Within r²SCAN, FeSi (110) [Pm-3m, #221] (ISPIN = 1) is found to have a surface energy of 1.86 J/m².
Cu2O (111) [Pn-3m, #224] (d_slab = 9.8 Å) was studied in PBEsol+U (remark: doubtful: it includes the strain energy of another functional's geometry), where its surface energy equals 0.96 J/m².
Within r2SCAN+rVV10, LaGeTe (110) [I4/mmm, #139] is found to have a surface energy of 0.19 J/m².
Within PET-OMat-S (machine-learned potential), the (010) surface of PtCuSn2 [Pnnm] (14.1 Å film) is found to have a surface energy of 0.79 J/m².
Within PBEsol+SOC, WGeSi (001) [Cmcm, #63] (d_slab = 11.5 Å) (remark: doubtful: it includes the strain energy of another functional's geometry) is found to have a surface energy of 2.17 J/m².
BaAlGeH (0001) [P3m1, #156] was studied in r2SCAN+rVV10 (remark: may be polar), where its surface energy equals 1.07 J/m².
The (010) surface of Nb2AsP [Imm2] (5.1 Å film) was studied in PW91 (remark: doubtful: it includes the strain energy of another functional's geometry), where its surface energy equals 2.48 J/m².
Within r2SCAN+SOC, LaTh3Zn2 (110) [Fmm2, #42] (d_slab = 7.3 Å) (remark: doubtful: it includes the strain energy of another functional's geometry) is found to have a surface energy of 1.16 J/m².